Computed values

orthorhombic USr₂KSe₅ [Immm] was studied in r2SCAN+rVV10, where its mean energy of the filled selenium 4p states measured from the valence band edge equals -2.01 eV.